Simulation summary

When Ag(111) on Li2O(110) (antifluorite structure) is calculated with r²SCAN+rVV10 (remark: this method failed a lab check: a work of adhesion's change between two substrates), the work of separation is 0.87 J/m^2, the W_ad (capped at 2γ_metal) is 0.87 J/m^2 and the Young's contact angle is 107 degrees. We ran r²SCAN+rVV10 on Y4AsPTe2 (#10) and found that its occupied P 3p band center relative to the Fermi level is -3.41 eV, its Te 5s orbital occupancy per atom is 1.6, its occupied Te 5s band center relative to the Fermi level is -12.40 eV, its Te 5p orbital occupancy per atom is 4.6 and its occupied Te 5p band center relative to the Fermi level is -4.01 eV.